Computed values

crystal, symmetry, theory, electron m* (∥ b) [m_0], effective mass m_n* for electrons 4° away from the c axis [m_0], m_e* (4° from a*) [m_0]
NaCrGeSe3, P21/m, r²SCAN+rVV10, 0.60, 0.83, 3.8